According to HSE06, as a correction to r2SCAN+U+rVV10, a W2Tc2O13(001) slab (C2, No. 5) has a surface IP_HSE06 of 9.25 eV and a HSE06 electron affinity of the most stable surface of 5.61 eV.